DFT results

formula, symmetry, theory, remark, result
Ti2Pd9Sb, #123, DFT (r2SCAN), -, volume of the conventional unit cell 183.1 Å³; number of atoms in the cell 12; volume per atom 15.26 Å³
Y2AuAg3, #99, TM, -, volume of the unit cell 123.8 Å³; number of atoms in the cell 6
strontium iodide, #61, hybrid DFT (HSE06), -, unit cell volume (24 atoms) 1031 Å³; volume per atom 42.98 Å³
SnGe3O8, #12, PET-OMAD-S+D3(BJ) (machine-learned potential), -, cell volume V 238.5 Å³; number of formula units Z 2
PaTe3, #11, vdW-DF-cx, -, conventional cell volume (8 atoms) 247.0 Å³; volume per atom 30.87 Å³
FeGa3O6, P-6m2, PBE0, -, volume of the conventional unit cell 103.0 Å³; number of formula units Z 1; volume per atom 10.30 Å³
AgAuAs2O4, #6, optB88-vdW, -, cell volume 116.8 Å³; number of atoms in the cell 8
Ba2Cu2PSb, P-6m2, DFT (PBEsol), -, unit cell volume 153.7 Å³; number of atoms in the cell 6
CaPaPt4, #107, DFT (r2SCAN), -, unit-cell volume 232.7 Å³; number of atoms in the cell 12
CaTi2O4, #12, r²SCAN+rVV10, -, unit cell volume 168.4 Å³; number of atoms in the cell 14
USeCl, #2, r²SCAN+rVV10, -, cell volume V (Z = 4) 344.5 Å³
MnPt12Zn3, #123, DFT (r2SCAN), -, cell volume (16 atoms) 237.0 Å³; volume per atom 14.81 Å³
Fe7W, #229, MACE-MPA-0 (machine-learned potential), -, cell volume 193.9 Å³; number of atoms in the cell 16; volume per atom 12.12 Å³
GeBiSbTe4, #160, rVV10, -, "unit-cell volume (hexagonal axes, 21 atoms) 700.9 Å³; volume per atom 33.38 Å³"
Y3TiN, #221, DFT (PBEsol), doubtful, conventional cell volume 109.0 Å³; number of formula units Z 1
ordered Cd0.25Hg0.25Zn0.5S, #40, DFT (PBEsol), -, volume of the unit cell (32 atoms) 704.7 Å³; volume per atom 22.02 Å³